Simulation summary

r2SCAN+rVV10 predicts that SrPb5Se6 [C2/m] has a principal component of the electric field gradient at the strontium site of -0.073 ×10²¹ V/m², an EFG asymmetry parameter η at the Sr site of 0.56, a modulus of the strontium nuclear quadrupole coupling e²Qq/h of 0.536 MHz and a highest Sr NQR frequency of 0.087 MHz.
r2SCAN predicts that cubic RhPdAgSn [F-43m, no. 216] has a N(E_F) of 0.57 per eV per atom.
r2SCAN+rVV10 predicts that Sn2As2Se5 [P-3m1] has an energy above hull (E_hull) of 101 meV atom⁻¹, a cohesive energy per atom of 3.17 eV/atom, a theoretical density of 5.88 g/cm^3 and a formation energy with SOC of -0.215 eV/atom.
r2SCAN with HSE06 band edges predicts that a W3Pd gate on a-Al2O3 (remark: a learned potential made the glass; doubtful) has a p-type SBH of 4.217 eV.